Calculated properties

Calculations on tetragonal Ca$_{4}$CuO$_{5}$ (space group I4/m, tetragonal) (with the lattice vectors of Ca$_{4}$AgO$_{5}$) with DFT-LDA yield a density of electronic states g(E) within roughly 0.2 eV on either side of the Fermi level of 0.643 states/eV per atom and a maximum local spin moment of 0.000 Bohr magnetons.
With DFT (PBEsol), we obtain for rhombohedral Sn$_{6}$BiAs (space group R3m, rhombohedral) a density of electronic states g(E) within roughly 0.2 eV on either side of the Fermi level of 0.435 states/eV per atom.
With DFT (PBEsol), we obtain for tetragonal RbHg$_{4}$Bi$_{3}$ (space group P4/mmm, tetragonal) (remark: doubtful) a density of electronic states g(E) within roughly 0.2 eV on either side of the Fermi level of 0.442 states/eV per atom.
Calculations on the tetragonal Mn$_{5}$ZnGa$_{4}$(110) surface (space group P4/mmm, tetragonal) (7.6 Å thick film) with HSE03 yield a density of electronic states g(E) within roughly 0.2 eV on either side of the Fermi level of 0.381 states/eV per atom, a spin polarization P close to the Fermi level of -15.80 % and a maximum local spin moment of 4.305 Bohr magnetons.
With HSE06 hybrid DFT, we obtain for rhombohedral CaAg$_{4}$P$_{2}$ (space group R$\bar{3}$m, rhombohedral) a density of electronic states g(E) within roughly 0.2 eV on either side of the Fermi level of 0.038 states/eV per atom.
Calculations on trigonal Mo$_{2}$SSe$_{2}$Te (space group P3m1, trigonal) (with the lattice vectors of Sn$_{2}$SSe$_{2}$Te) with rVV10 yield a density of electronic states g(E) within roughly 0.2 eV on either side of the Fermi level of 0.624 states/eV per atom, a spin polarization P close to the Fermi level of 89.64 % and a maximum local spin moment of 1.801 Bohr magnetons.
Calculations on tetragonal BaSrTa$_{2}$O$_{6}$ (space group P4/mmm, tetragonal) with r2SCAN meta-GGA yield a density of electronic states g(E) within roughly 0.2 eV on either side of the Fermi level of 0.244 states/eV per atom.
With SOGGA, we obtain for Ba5Cd (space group C2/m) a density of electronic states g(E) within roughly 0.2 eV on either side of the Fermi level of 1.277 states/eV per atom.
Calculations on tetragonal SrRu$_{2}$Pb$_{2}$ (space group I4/mmm, tetragonal) (with the lattice vectors of SrRu$_{2}$Ge$_{2}$) with DFT (PBEsol) yield a density of electronic states g(E) within roughly 0.2 eV on either side of the Fermi level of 0.545 states/eV per atom.
With HSE06 hybrid DFT, we obtain for rhombohedral TiRuCN (space group R$\bar{3}$m, rhombohedral) a density of electronic states g(E) within roughly 0.2 eV on either side of the Fermi level of 0.138 states/eV per atom.
With DFT-LDA, we obtain for Hf2RhAu3 (space group P4mm) (+1% uniaxial strain along [110], other dimensions held) a density of electronic states g(E) within roughly 0.2 eV on either side of the Fermi level of 0.451 states/eV per atom, a strain energy per atom of 1.766 meV/atom and a uniaxial stress σ (positive in tension) of 3.365 GPa.
Calculations on SnPt2SSe5 (space group P3m1) (+3% biaxial strain in the (0001) plane, other dimensions held) with rev-vdW-DF2 yield a density of electronic states g(E) within roughly 0.2 eV on either side of the Fermi level of 0.177 states/eV per atom, a strain energy per atom of 22.24 meV/atom and a ⟨σ$_{∥}$⟩ (tension positive) of 5.126 GPa.
Calculations on orthorhombic Ru$_{2}$ZnAl$_{3}$ (space group Cmmm, orthorhombic) with DFT (PBEsol) yield a density of electronic states g(E) within roughly 0.2 eV on either side of the Fermi level of 0.352 states/eV per atom.
With optB86b-vdW, we obtain for monoclinic BaSrPtCl (space group P2$_{1}$/m, monoclinic) a density of electronic states g(E) within roughly 0.2 eV on either side of the Fermi level of 0.396 states/eV per atom.
With DFT (PBEsol), we obtain for BaCd2 (space group P6/mmm) a density of electronic states g(E) within roughly 0.2 eV on either side of the Fermi level of 0.749 states/eV per atom, an arithmetic mean of the Voigt and Reuss shear moduli of 11.34 GPa, a Hill Young's modulus E$_{H}$ of 29.55 GPa, a C$_{11}$ of 64.55 GPa, a C$_{12}$ of 29.26 GPa and a C$_{13}$ of 21.99 GPa.
Calculations on tetragonal ZrZn$_{2}$Ga (space group I4/mmm, tetragonal) (with the lattice vectors of ZrAu$_{2}$Ga) with r²SCAN+SOC yield a density of electronic states g(E) within roughly 0.2 eV on either side of the Fermi level of 0.516 states/eV per atom and a mean Fermi velocity ⟨v$_{F}$⟩ of 5.255 10⁵ m/s.
With DFT (PBEsol), we obtain for tetragonal InCuFe$_{2}$S$_{4}$ (space group I$\bar{4}$2m, tetragonal) a density of electronic states g(E) within roughly 0.2 eV on either side of the Fermi level of 0.859 states/eV per atom and a maximum local spin moment of 2.692 Bohr magnetons.
With r2SCAN meta-GGA, we obtain for rhombohedral YGaH$_{6}$ (space group R$\bar{3}$m, rhombohedral) ((0001) plane strained biaxially by -1%) a density of electronic states g(E) within roughly 0.2 eV on either side of the Fermi level of 0.070 states/eV per atom, a strain energy per atom of 0.948 meV/atom and a ⟨σ$_{∥}$⟩ (tension positive) of -1.801 GPa.
Calculations on rhombohedral In$_{2}$NP (space group R3m, rhombohedral) with r2SCAN meta-GGA yield a density of electronic states g(E) within roughly 0.2 eV on either side of the Fermi level of 0.101 states/eV per atom.
With vdW-DF-C09, we obtain for Zr2HfN3 (space group Immm) a density of electronic states g(E) within roughly 0.2 eV on either side of the Fermi level of 0.314 states/eV per atom.
Calculations on quaternary Heusler MnCoNiSn with DFT (PBEsol) yield a density of electronic states g(E) within roughly 0.2 eV on either side of the Fermi level of 0.870 states/eV per atom, a mean Fermi velocity ⟨v$_{F}$⟩ of 3.218 10⁵ m/s, a spin polarization P close to the Fermi level of -46.21 % and a maximum local spin moment of 3.399 Bohr magnetons.
With HSE06 hybrid DFT, we obtain for tetragonal HfNbRh$_{6}$ (space group P4/mmm, tetragonal) a density of electronic states g(E) within roughly 0.2 eV on either side of the Fermi level of 0.422 states/eV per atom.
Calculations on trigonal TaMoS$_{3}$Te (space group P3m1, trigonal) with r²SCAN+D3(BJ) yield a density of electronic states g(E) within roughly 0.2 eV on either side of the Fermi level of 0.436 states/eV per atom.
Calculations on orthorhombic TiPtAu$_{2}$ (space group Cmcm, orthorhombic) with LAK yield a density of electronic states g(E) within roughly 0.2 eV on either side of the Fermi level of 0.665 states/eV per atom.
Calculations on Hf5Pb (space group Cmmm) with HSE06 hybrid DFT yield a density of electronic states g(E) within roughly 0.2 eV on either side of the Fermi level of 0.543 states/eV per atom.
Calculations on tetragonal SrCr$_{2}$C$_{2}$ (space group I4/mmm, tetragonal) ((001) plane strained biaxially by -0.5%) with HSE06 hybrid DFT yield a density of electronic states g(E) within roughly 0.2 eV on either side of the Fermi level of 0.228 states/eV per atom, a spin polarization P close to the Fermi level of 0.27 %, a maximum local spin moment of 2.268 Bohr magnetons, a strain energy per atom of 0.668 meV/atom and a ⟨σ$_{∥}$⟩ (tension positive) of -1.460 GPa.
Calculations on orthorhombic TiRh$_{2}$ (space group Cmmm, orthorhombic) ((001) plane strained biaxially by -0.5%) with r2SCAN meta-GGA yield a density of electronic states g(E) within roughly 0.2 eV on either side of the Fermi level of 0.649 states/eV per atom, a strain energy per atom of 0.737 meV/atom and a ⟨σ$_{∥}$⟩ (tension positive) of -1.747 GPa.
Calculations on tetragonal ZnRu$_{2}$B$_{2}$ (space group P4/mbm, tetragonal) with DFT (PBEsol) yield a density of electronic states g(E) within roughly 0.2 eV on either side of the Fermi level of 0.368 states/eV per atom.
Calculations on rhombohedral SrIrGe$_{2}$ (space group R$\bar{3}$m, rhombohedral) with DFT-LDA yield a density of electronic states g(E) within roughly 0.2 eV on either side of the Fermi level of 0.572 states/eV per atom and a mean Fermi velocity ⟨v$_{F}$⟩ of 4.246 10⁵ m/s.
Calculations on tetragonal Y$_{2}$AuPt$_{3}$ (space group P4mm, tetragonal) with HSE12 (remark: doubtful) yield a density of electronic states g(E) within roughly 0.2 eV on either side of the Fermi level of 0.277 states/eV per atom.
Calculations on monoclinic WSbBi (space group C2/m, monoclinic) with optB88-vdW yield a density of electronic states g(E) within roughly 0.2 eV on either side of the Fermi level of 0.474 states/eV per atom.
Calculations on Sc3Au2Zn (space group P4/mmm) with HSE06 hybrid DFT yield a density of electronic states g(E) within roughly 0.2 eV on either side of the Fermi level of 0.521 states/eV per atom, an arithmetic mean of the Voigt and Reuss shear moduli of 47.14 GPa, a Hill Young's modulus E$_{H}$ of 121.9 GPa, a C$_{11}$ of 143.1 GPa, a C$_{12}$ of 78.57 GPa and a C$_{13}$ of 78.79 GPa.